Calculated properties

compound	symmetry	functional	result
Eu2Pt6As3	I41/amd	PBE+U	unit cell volume (Z = 4) 868.1 Å³
Ta5Mo2	I4/mmm	EAM (force field)	unit cell volume (14 atoms) 241.5 Å³